formula; symmetry; theory; result
LiYTe2; I41/amd; hybrid DFT (HSE06); "unit cell volume (16 atoms) 459.2 Å³; volume per atom 28.70 Å³"
monoclinic PbSn2GeSi4O16; Cm, #8; MACE-MPA-0 (machine-learned potential); "unit cell volume (Z = 2) 486.4 Å³; volume per atom 10.13 Å³"
tetragonal Pt5RhY2; P4/mmm, #123; DFT (PBE); unit-cell volume (8 atoms) 138.7 Å³
D023 Al3Zr; I4/mmm, #139; EAM (force field); "unit cell volume (16 atoms) 295.6 Å³; volume per atom 18.48 Å³"
monoclinic Al4Au4Sc2YLa; C2/m, #12; DFT (PBEsol); "unit-cell volume 483.1 Å³; number of atoms in the cell 24"
rhombohedral SnCdO3; R32, #155; MACE-MPA-0+D3(BJ) (machine-learned potential); unit cell volume (hexagonal axes, Z = 6) 393.0 Å³
tetragonal ordered In0.2Al0.8As0.8Sb0.2; I-4m2, #119; PET-OMat-S (machine-learned potential); "conventional cell volume 518.9 Å³; number of atoms in the cell 20"
cubic CdLiF3; Pm-3m, #221; PET-MAD-S 1.6 (machine-learned potential); unit cell volume (Z = 1) 49.36 Å³
trigonal Sn2Ba2Te3; P-3m1, #164; vdW-DF3-opt2; "unit-cell volume 299.2 Å³; number of atoms in the cell 7; volume per atom 42.75 Å³"
2H-SiC; P63mc, #186; TPSS; "unit cell volume 41.58 Å³; number of atoms in the cell 4"
tetragonal SnCu2MgS4; I-42m, #121; DFT (r2SCAN); cell volume (Z = 2) 329.2 Å³
Ba2STe; R3m; PET-OMat-S (machine-learned potential); "cell volume V (hexagonal axes) 465.6 Å³; number of formula units Z 3"
Sc5Ta2B12; Immm; DFT (r2SCAN); volume of the unit cell (Z = 2) 389.9 Å³
tetragonal ordered Mg0.5Hg0.5PbSe2; I-42m, #121; PET-OMat-S (machine-learned potential); volume of the unit cell (16 atoms) 552.4 Å³
rhombohedral Mg2Hg5Se7; R-3m, #166; SevenNet-l3i5 (machine-learned potential); "cell volume (hexagonal axes) 990.8 Å³; number of formula units Z 3"
rhombohedral PdMo3Se8; R-3, #148; MACE-MPA-0 (machine-learned potential); "volume of the unit cell (hexagonal axes) 703.7 Å³; number of atoms in the cell 36"
tetragonal Cu6KS2; I4/mmm, #139; r2SCAN+rVV10; "unit cell volume 274.9 Å³; number of formula units Z 2"
MnP-type WP; -; DFT (r2SCAN); "unit cell volume 116.3 Å³; number of formula units Z 4"
tetragonal Cu2YSi2; I4/mmm, #139; DFT (r2SCAN); "cell volume (10 atoms) 155.8 Å³; volume per atom 15.58 Å³"
Fe2ZrS7; Pm; r2SCAN+rVV10; cell volume (Z = 2) 317.0 Å³
LaYPtGa; Amm2; DFT (r2SCAN); unit cell volume (8 atoms) 199.2 Å³
ε-SnAg3; -; DFT (PBE); unit cell volume (8 atoms) 155.3 Å³
hexagonal Ni3Fe5Y2B2; P6mm, #183; DFT (r2SCAN); "unit cell volume 154.7 Å³; number of atoms in the cell 12; volume per atom 12.89 Å³"
cabriite (SnCuPd2); -; DFT (r2SCAN); "unit cell volume 247.3 Å³; number of formula units Z 4"
MgNiSi; P4/nmm; DFT (r2SCAN); "unit-cell volume 89.40 Å³; number of formula units Z 2"
monoclinic NS2F8As; P21/m, #11; r2SCAN+D4; "volume of the unit cell 364.6 Å³; number of atoms in the cell 24; volume per atom 15.19 Å³"
orthorhombic NiHoGe3; Cmmm, #65; DFT (r2SCAN); unit-cell volume (Z = 4) 352.6 Å³
C4H10O3Se3; P1; r2SCAN+D3; "unit cell volume 245.0 Å³; number of formula units Z 1"
Li3SmBi2; P-3m1; DFT (PBE); "unit cell volume 140.4 Å³; number of atoms in the cell 6"
monoclinic ordered Hf0.5Zr0.5Br2Cl2; P2/c, #13; r2SCAN+rVV10; "unit cell volume (20 atoms) 594.6 Å³; volume per atom 29.73 Å³"
TlMo6S8; R-3; DFT (r2SCAN); "unit-cell volume (hexagonal axes) 880.6 Å³; number of atoms in the cell 45"
rock salt BaO; -; DFT (r2SCAN); "cell volume V 170.3 Å³; number of formula units Z 4"